DFT results

Sr2AuAs2 (C2/m) was studied in r2SCAN+rVV10, where its states at the Fermi level per eV per atom of its element (Sr 4d) equals 0.023, its states at the Fermi level per eV per atom of its element (Au 5d) equals 0.017, its states at the Fermi level per eV per atom of its element (As 4s) equals 0.011 and its states at the Fermi level per eV per atom of its element (As 4p) equals 0.051.
SrAg₂AlSe₄ (I222) was studied in r2SCAN+rVV10, where its wavelength (dip in reflectance) equals 640 nm and its reflectance (dip in reflectance) equals 16 %.
ZrSnPtSe₆ (Cm) was studied in optB86b-vdW (remark: doubtful: it includes the strain energy of another functional's geometry), where its energy of formation equals -0.7 eV/atom.
Within r2SCAN, Ti incorporated on the Hf sublattice adjacent to the Li interstitial in monoclinic HfO₂ (P2₁/c) is found to have a binding energy (positive if they attract) (Ti_Hf(0) + Li_i(+1) → Ti_Hf–Li_i(+1)) of 0.37 eV, a binding energy (positive if they attract) (Ti_Hf(-1) + Li_i(+1) → Ti_Hf–Li_i(0)) of 0.76 eV and a binding energy (positive if they attract) (Ti_Hf(-2) + Li_i(+1) → Ti_Hf–Li_i(-1)) of 1.15 eV.